{"formula": "AuAsS", "sg": "Pca2₁, No. 29", "xc": "r2SCAN+rVV10", "E above hull [meV/atom]": 5, "E_coh [eV/atom]": 3.42, "D_calc [g cm⁻³]": 7.70, "heat of formation with spin-orbit effects included [eV/atom]": -0.111}
{"formula": "K₆MgH₈", "sg": "Fm-3m, No. 225", "xc": "DFT (r2SCAN)", "E above hull [meV/atom]": 43, "E_coh [eV/atom]": 1.98, "D_calc [g cm⁻³]": 1.40}
{"formula": "Al₂TiI₄Br₄", "sg": "C2/m, No. 12", "xc": "r2SCAN+U+rVV10", "E above hull [meV/atom]": 1, "D_calc [g cm⁻³]": 4.02, "heat of formation with spin-orbit effects included [eV/atom]": -1.049}
{"formula": "PbMn2I8", "sg": "C2/m", "xc": "r2SCAN+U+rVV10", "E above hull [meV/atom]": 127, "D_calc [g cm⁻³]": 4.50, "heat of formation with spin-orbit effects included [eV/atom]": -0.503}
{"formula": "Mn₂Fe(PO₄)₃", "sg": "C2/c, No. 15", "xc": "r2SCAN+U", "E above hull [meV/atom]": 76, "D_calc [g cm⁻³]": 3.50}
{"formula": "AgZnScCl₆", "sg": "P-31c, No. 163", "xc": "DFT (r2SCAN)", "E above hull [meV/atom]": 23, "E_coh [eV/atom]": 3.46, "D_calc [g cm⁻³]": 3.43}
{"formula": "UCm₂N₄", "sg": "Pbam, No. 55", "xc": "DFT (r2SCAN)", "E above hull [meV/atom]": 0.0, "E_coh [eV/atom]": 6.25, "D_calc [g cm⁻³]": 12.52, "total magnetic moment [μB per formula unit]": 0.00, "heat of formation with spin-orbit effects included [eV/atom]": -1.683}
{"formula": "LiLaZnAs₂", "sg": "P3m1, No. 156", "xc": "DFT (r2SCAN)", "E above hull [meV/atom]": 20, "E_coh [eV/atom]": 3.64, "D_calc [g cm⁻³]": 5.41}
{"formula": "BaAl₂Se₄", "sg": "Cccm, No. 66", "xc": "r2SCAN+rVV10", "E above hull [meV/atom]": 0.0, "E_coh [eV/atom]": 4.45, "D_calc [g cm⁻³]": 4.21, "lab value": "BaAl2Se4 (P4/nnc): density = 4.18 g/cm³ (directly measured density)"}
{"formula": "Ra₂InO₃Cl", "sg": "P4/nmm, No. 129", "xc": "DFT (r2SCAN)", "E above hull [meV/atom]": 0.0, "E_coh [eV/atom]": 4.65, "D_calc [g cm⁻³]": 7.52, "heat of formation with spin-orbit effects included [eV/atom]": -2.480}
{"formula": "Ba₂As₂Se₅", "sg": "Ima2, No. 46", "xc": "r2SCAN+rVV10", "E above hull [meV/atom]": 126, "E_coh [eV/atom]": 3.77, "D_calc [g cm⁻³]": 4.91}
{"formula": "Ba₃Bi₂O", "sg": "Pbam, No. 55", "xc": "r2SCAN+rVV10", "E above hull [meV/atom]": 28, "E_coh [eV/atom]": 4.12, "D_calc [g cm⁻³]": 6.69, "heat of formation with spin-orbit effects included [eV/atom]": -1.681}
{"formula": "CaMn(SO₄)₂", "sg": "P-3m1, No. 164", "xc": "r2SCAN+U", "E above hull [meV/atom]": 51, "D_calc [g cm⁻³]": 3.05}
{"formula": "C4H9Br2NO2Pb2", "sg": "P-1", "xc": "r2SCAN+rVV10", "E above hull [meV/atom]": 130, "E_coh [eV/atom]": 4.06, "D_calc [g cm⁻³]": 4.35, "heat of formation with spin-orbit effects included [eV/atom]": -0.458}
{"formula": "YScGe₂O₇", "sg": "C2, No. 5", "xc": "DFT (r2SCAN)", "E above hull [meV/atom]": 7, "E_coh [eV/atom]": 6.06, "D_calc [g cm⁻³]": 4.51}
{"formula": "CuRuF7", "sg": "Imma", "xc": "DFT (r2SCAN)", "E above hull [meV/atom]": 0.0, "E_coh [eV/atom]": 3.73, "D_calc [g cm⁻³]": 3.72}
{"formula": "BaFeAtO₆", "sg": "P312, No. 149", "xc": "r2SCAN+U", "E above hull [meV/atom]": 38, "D_calc [g cm⁻³]": 5.75, "heat of formation with spin-orbit effects included [eV/atom]": -1.331}
{"formula": "C₁₁H₁₃N₅O₄", "sg": "P2₁, No. 4", "xc": "r2SCAN+rVV10", "E above hull [meV/atom]": 263, "E_coh [eV/atom]": 4.80, "D_calc [g cm⁻³]": 1.60}
{"formula": "CuHg(SeO₃)₂", "sg": "P2₁/c, No. 14", "xc": "DFT (r2SCAN)", "E above hull [meV/atom]": 0.0, "E_coh [eV/atom]": 3.39, "D_calc [g cm⁻³]": 5.80, "heat of formation with spin-orbit effects included [eV/atom]": -0.742}
{"formula": "MgSnGeO₅", "sg": "C2/c, No. 15", "xc": "DFT (r2SCAN)", "E above hull [meV/atom]": 105, "E_coh [eV/atom]": 4.95, "D_calc [g cm⁻³]": 5.16, "heat of formation with spin-orbit effects included [eV/atom]": -2.062}
{"formula": "Na3Nd2PmTe6", "sg": "C2/m", "xc": "r2SCAN+rVV10", "remark": "4f levels left out", "E above hull [meV/atom]": 0.0, "D_calc [g cm⁻³]": 5.37, "heat of formation with spin-orbit effects included [eV/atom]": -1.566}
{"formula": "RbK₂YV₂O₈", "sg": "P-3m1, No. 164", "xc": "DFT (r2SCAN)", "E above hull [meV/atom]": 0.0, "E_coh [eV/atom]": 5.57, "D_calc [g cm⁻³]": 3.44}
{"formula": "Cs₃La₂CeTe₆", "sg": "C2/m, No. 12", "xc": "r2SCAN+rVV10", "E above hull [meV/atom]": 0.0, "E_coh [eV/atom]": 4.25, "D_calc [g cm⁻³]": 5.14, "heat of formation with spin-orbit effects included [eV/atom]": -1.727}
{"formula": "BaAsN", "sg": "P-6m2, No. 187", "xc": "r2SCAN+rVV10", "E above hull [meV/atom]": 27, "E_coh [eV/atom]": 4.24, "D_calc [g cm⁻³]": 4.82}